Computed values

1. amorphous GeO2, C_Ge center: HSE06 (remark: this method failed its lab check; a learned potential made the glass) standard deviation over sites of the transition level above valence band (+1/0) 0.35 eV
2. amorphous Si2N2O, Ta on Si's site: HSE06 (remark: this method failed its lab check in oxides; a learned potential made the glass) standard deviation over sites of the transition level above valence band (+1/0) 0.53 eV, standard deviation over sites of the transition level above valence band (0/-1) 0.49 eV, standard deviation over sites of the transition level above valence band (+1/-1) 0.29 eV